First-principles data

Y₆W₀.₇₅Te₀.₂₅O₁₂ (space group R3̄, no. 148), disordered solid solution
functional: HSE06
Eg to the CB edge at the BZ-boundary k-point (0.5, 0.5, 0): 4.68 eV
conduction band edge near k = (0.53, 0.27, 0.07) relative to the VBM: 4.68 eV
Eg to the CB edge at Γ: 4.75 eV

CdGeAs0.208P1.792 (space group I-42d), random alloy
functional: HSE06
Eg to the CB edge at the BZ-boundary k-point (0.5, 0.5, 0): 1.89 eV

Sr₀.₃₃₃Ca₀.₆₆₇Ta₂O₆ (space group Pnma, no. 62), disordered solid solution
functional: HSE06
conduction band edge near k = (0, 0.25, 0) relative to the VBM: 5.30 eV

ZnSn0.25Si0.75P2 (space group I-42d), random alloy
functional: HSE06
conduction band edge near k = (0.07, 0, 1) relative to the VBM: 2.01 eV